Calculated properties

## CsK4Cu3F12 [Im-3]
r2SCAN results
η of the EFG at Cu: 0.07
abs(CQ) for Cu: 72.1 MHz
Cu NQR frequency ν_NQR (highest line): 36.1 MHz
electric field gradient (EFG) Vzz at fluorine nuclei: 13.1 ×10²¹ V/m²
η of the EFG at F: 0.14